Computed values

r²SCAN predicts that BaAl2Si2 (I4/mmm) has a volume of the conventional unit cell (Z = 2) of 223.2 Å³. r²SCAN gives BaCe2MnS5 (I4/mcm) a unit cell volume of 867.2 Å³ and a number of formula units Z of 4. MACE-MPA-0 (machine-learned potential) predicts that MnCuZnAl (P4mm) has a volume of the unit cell of 52.76 Å³ and a number of atoms in the cell of 4. PBEsol+U gives Hg6S5Se (Pmm2) a conventional cell volume of 313.0 Å³, a number of atoms in the cell of 12 and a volume per atom of 26.08 Å³.